Calculated properties

The Cu 2p3/2 photoelectron line of CuSiO₃ in Pmma, orthorhombic was studied in HSE06, where its VBM-referenced binding energy (BE) equals 929.43 eV.
Within r2SCAN, Sc₃TaFe₈ in P3m1, trigonal is found to have a J_s of 0.97 T and a spin polarisation P(E_F) of 23 %.
TaZn₂Al in P4/mmm, tetragonal was studied in r2SCAN, where its intensity reflection coefficient at 450 nm equals 50 %, its intensity reflection coefficient at 550 nm equals 48 %, its intensity reflection coefficient at 633 nm equals 46 % and its intensity reflection coefficient at 650 nm equals 45 %.
Within r2SCAN, Sr₂NiCuN in P4/mmm, tetragonal is found to have a real permittivity ε′ at 633 nm of 1.2 and an imaginary dielectric function ε_2(633 nm) of 11.
MnSbSe₄ in P2/m, monoclinic (at T = 300 K) was studied in r2SCAN+rVV10, where its median group velocity v_g of the heat carriers in the direction of maximum thermal conductivity equals 1.8 km/s and its median relaxation time of heat-carrying phonons along the highest-κ direction equals 13 ps.
Within MACE-MPA-0 (machine-learned potential), BaHfSb2O8 in C2/m is found to have an average volume per atom of 18.2 Å³/atom.
Within LAK, CaNi₂AlSi in I-4m2, tetragonal (using the CaNi₂AlGa cell parameters) is found to have a density of states N(E) averaged over approximately E_F ± 0.2 eV of 0.557 states/eV per atom.
HfSb in P2₁3, cubic was studied in r2SCAN, where its calculated E_gap with SO coupling equals 0.00 eV.
CaCu5-type LaCo₅ in P6/mmm, hexagonal was studied in r2SCAN, where its calculated band gap equals 0.00 eV.
Within r2SCAN+rVV10, the (011) surface of Y₂Se in Cmcm, orthorhombic is found to have a work function φ of 3.14 eV.
Within r2SCAN, β-Zr in Im-3m, cubic is found to have a 400–700 nm absorption cross section per volume of a sphere in water in the small-particle limit of 22 μm²/μm³ and a 700–1350 nm absorption cross section per volume of a sphere in water in the small-particle limit of 3.9 μm²/μm³.
Within r2SCAN, KZnB₃O₆ in P-1, triclinic (at T = 300 K) is found to have a 50% thermal conductivity accumulation frequency of 49 cm^-1 and a 90% thermal conductivity accumulation frequency of 139 cm^-1.
MnAl₁₂ in Im-3, cubic was studied in r2SCAN, where its maximum local magnetic moment equals 2.09 μ_B, its J_s equals 0.00 T, its absolute value of the spin polarization at E_F equals 0.00 % and its lowest energy among non-FM spin configurations, referenced to FM equals -97 meV per magnetic atom.
Sr₄Ce₄O₁₁(O₂) in Pm, monoclinic was studied in HSE06, where its calculated minimum direct band gap equals 4.16 eV and its calculated E_gap with SO coupling equals 3.95 eV.
Ni₃RhSi₂ in Pmc2₁, orthorhombic was studied in r2SCAN, where its stiffness coefficient c11 equals 336 GPa, its stiffness coefficient c12 equals 171 GPa, its stiffness coefficient c13 equals 193 GPa, its stiffness coefficient c22 equals 363 GPa, its stiffness coefficient c23 equals 179 GPa and its stiffness coefficient c33 equals 260 GPa.
HfTi₂Zn₃ in P-3m1, trigonal was studied in r2SCAN, where its shear modulus μ equals 54.7 GPa, its Young modulus equals 143 GPa, its Poisson ratio (ν) equals 0.31, its density ρ equals 8.10 g/cm^3, its hydrostatic bulk modulus equals 124 GPa and its universal elastic anisotropy index equals 3.2.
Within r2SCAN, La2SnSi2 in Cmmm is found to have a calculated E_gap with SO coupling of 0.00 eV.
Within HSE06, Ag₃SO₄F in P-43m, cubic (external pressure of 8 GPa) is found to have a calculated band gap of 2.57 eV.
Within r2SCAN, La₃In₂Ga in P-3m1, trigonal is found to have a λ_dip (reflectance) of 650 nm and a minimum reflectance of the dip of 58 %.
Within r2SCAN, SrZrZn₄ in P6/mmm, hexagonal is found to have an absolute value of the nuclear quadrupole coupling constant of zirconium of 3.98 MHz, a highest ν_NQR(Zr) of 1.20 MHz, a zz component of the Zn electric-field-gradient tensor in its principal axis system of 6.35 ×10²¹ V/m², a Zn quadrupolar asymmetry parameter η_Q of 0.00, an absolute value of the nuclear quadrupole coupling constant of zinc of 18.7 MHz and a highest ν_NQR(Zn) of 5.62 MHz.
Within r2SCAN+rVV10, Pb₃Ga₄O₁₂ in P-1, triclinic is found to have a density ρ of 8.38 g/cm^3, a formation energy with respect to competing phases of 94 meV/atom and a cohesion energy of 4.45 eV per atom.
CaPtGe in Pnma, orthorhombic was studied in r2SCAN, where its orbital-resolved DOS at E_F for Ca 3d (eV⁻¹ per Ca atom) equals 0.26, its orbital-resolved DOS at E_F for Pt 5d (eV⁻¹ per Pt atom) equals 0.26, its orbital-resolved DOS at E_F for Ge 4s (eV⁻¹ per Ge atom) equals 0.046 and its orbital-resolved DOS at E_F for Ge 4p (eV⁻¹ per Ge atom) equals 0.52.
Within r2SCAN, HgInPSe in R3m, rhombohedral is found to have a density ρ of 6.45 g/cm^3, a formation energy with respect to competing phases of 22 meV/atom and a cohesion energy of 2.53 eV per atom.
Within r2SCAN, Ca2Lu3N4 in P-3m1 is found to have an average volume per atom of 16.4 Å³/atom.